First-principles data

Formula; Space group; System; Theory; Remark; Result
RbPbCl₃; R-3; -; DFT-r2SCAN; -; ΔE_f -1.7 eV per atom
CaRu2SiP; I4mm; 99Ru Mössbauer spectrum; DFT-r2SCAN; -; "δ(Ru) relative to metallic Ru -0.37 mm/s; Mössbauer quadrupole coupling of ruthenium 0.41 mm/s; main component V_zz of the EFG tensor at Ru 5.27 ×10²¹ V/m²; Ru quadrupolar asymmetry parameter η_Q 0.25"
RbCu₂TaSe₄; Ama2; -; r2SCAN+rVV10; -; "maximum acousto-optic figure of merit M_2 for longitudinal waves 204.10 10⁻¹⁵ s³/kg; largest Brillouin scattering figure of merit n⁷p²/ρv 1353.2 10⁻⁹ m² s/kg; pressure dependence of the mean index of refraction d⟨n⟩/dP 55.93 10⁻³ per GPa"
ordered FeAl₁.₅Ga₀.₅; C2; +1% equibiaxial strain in (001); DFT-r2SCAN; -; "strain energy per atom 2.587 meV per atom; mean in-plane stress σ_∥ (positive = tensile) 3.218 GPa"
MgHf3P4; Pm-3m; -; DFT-HSE06; without LO-TO splitting; top zone-centre optical mode 343 cm-1
Fr₅Pt₃N₃; P-62m; -; r2SCAN+rVV10; -; "unscreened Drude ħω_p 3.61 eV; minimum unscreened plasma energy over polarizations 0.27 eV; energy of the lowest plasmon mode 3.62 eV; width of the transparent region above the plasmon frequency 0.00 eV; opaque-surface solar absorptance α_sol 64 %"
ZrGe(010) (Pnma)/TiO₂(101) (I4₁/amd) stack; -; -; r2SCAN+rVV10; -; "shortest nearest-neighbor distance across the interface 2.03 Å; interface dipole potential step ΔV -1.54 eV"
Mo2RuNi; I4/mmm; (100) surface, 3.8 Å film; DFT-PBEsol; doubtful; DOS near E_F (about ±0.2 eV) 1.021 states/eV per atom
Heusler Fe₂VGa; -; -; DFT-r2SCAN; -; "Fe-projected mean phonon frequency 220 cm-1; V-projected mean phonon frequency 227 cm-1; Ga-projected mean phonon frequency 194 cm-1"
TlPbVO₅; C2/c; -; DFT-HSE06; -; computed band-gap energy 3.1 eV
Sc₂As; P-62m; -; DFT-r2SCAN; -; D(E_F) 0.49 per eV per atom
Sr₂Au₂Ga; C2/m; -; DFT-r2SCAN; -; "ħω_p 2.93 eV; Fermi-surface rms average of v_F 3.64 ×10⁵ m/s; ρλ 24.0 ×10⁻¹⁶ Ω m²; minimum unscreened plasma frequency 2.23 eV; highest plasma frequency ω_p in any direction 3.36 eV; resistivity scaling figure of merit ρλ for the best axis 18.8 ×10⁻¹⁶ Ω m²"